Computed values

Within HSE06 hybrid DFT, orthorhombic TaIr in Pnma, orthorhombic (remark: doubtful: it includes the strain energy of another functional's geometry) is found to have an energy relative to the P4/mmm structure of -14.26 meV/atom.